With HSE, we obtain for MoVEu2O8 (I-4, tetragonal) a computed band gap in one spin channel of 4.61 eV.